DFT results

[PBE] cubic titanium diberyllide (TiBe2) [Fd-3m]: calculated energy band gap = 0.00 eV [measured: band gap = 0 eV (a metal, no gap)]
[HSE06@PBE] tetragonal ZrHfPb2O6 [P4/mmm]: calculated energy band gap = 3.51 eV
[r2SCAN] tetragonal GaAlSb2 [P-4m2]: calculated energy band gap = 0.72 eV
[PBE0@PBE] Na4MgZn3As4 [I-42m]: calculated energy band gap = 1.83 eV
[PBE] rhombohedral HfSrO2 [R3m]: calculated energy band gap = 0.50 eV
[GW (G₀W₀@PBE)] zincblende gallium monoarsenide, under 6 GPa: calculated energy band gap = 1.65 eV [measured: GaAs (F-43m) at ambient pressure: band gap = 1.43 eV (bulk)]
[DD-r2SCANH with spin-orbit coupling] dolomite-type CaSnB2O6: calculated energy band gap = 7.78 eV
[r2SCAN] (111) L12 Ir3Sc surface, 6.7 Å thick: calculated energy band gap = 0.00 eV
[HSE06] orthorhombic BeGeN2 [Pmc21]: calculated energy band gap = 4.77 eV
[PBEsol] CuAu-ordered Ga2SbAs [P-4m2]: calculated energy band gap = 0.00 eV [measured: GaAs0.5Sb0.5 (alloy, F-43m): band gap = 0.81 eV]
[r2SCAN+U] BaAl2TiO6 [P1]: calculated energy band gap = 4.98 eV
[DD-RSH-CAM with spin-orbit coupling] orthorhombic Pb4SCl6 [Imm2]: calculated energy band gap = 3.23 eV [measured: optical gap = 2.5 eV (Pb4SeBr6 type, reflection spectra)]